Formula  Space group  Method  Zirconium 4d density of states at the Fermi energy per eV per zirconium atom  Silver 4d density of states at the Fermi energy per eV per silver atom  Arsenic 4s density of states at the Fermi energy per eV per arsenic atom  Arsenic 4p density of states at the Fermi energy per eV per arsenic atom
AgZr$_{6}$As$_{2}$  P$\bar{6}$2m  DFT (r2SCAN)  0.91  0.14  0.008  0.12